Computed values

Q: What does PET-MAD-S 1.6 (machine-learned potential) give for CdHgZn2Se4 (space group P-42m)?
A: The conventional cell volume (8 atoms) is 206.5 Å³.

Q: What does r2SCAN give for BaRh2B2 (space group Fddd)?
A: The unit cell volume (Z = 8) is 640.4 Å³ and the volume per atom is 16.01 Å³.

Task: estimate the r2SCAN result for Bi2O3 (space group P21/m).
Answer: conventional cell volume (20 atoms) 331.8 Å³ and volume per atom 16.59 Å³

Q: What does SevenNet-0 (machine-learned potential) give for LiSr2AuO4 (space group P4/mmm)?
A: The unit-cell volume (8 atoms) is 115.4 Å³.

Q: What does r²SCAN+rVV10 give for C10H16N10S2Zn (space group C2/c)?
A: The volume of the conventional unit cell is 1752 Å³, the number of atoms in the cell is 156 and the volume per atom is 11.23 Å³.

Task: estimate the r2SCAN result for Sc2TiInN (space group P4/mmm).
Answer: conventional cell volume 83.60 Å³ and number of atoms in the cell 5

Q: What does SevenNet-l3i5 (machine-learned potential) give for Ga2AlAsSb2 (space group P3m1)?
A: The volume of the unit cell (6 atoms) is 167.0 Å³.

Task: estimate the HSE06 result for CuFeRh4O8 (space group F-43m).
Answer: cell volume (Z = 4) 613.8 Å³